{"formula": "rhombohedral TaTlBr₃Cl₃(112̄0) surface", "sg": "No. 160", "xc": "the study of adsorption in HSE06+D4 (starting from r2SCAN+rVV10's structures)", "adsorption energy of CO by HSE06+D4 [eV]": -0.18}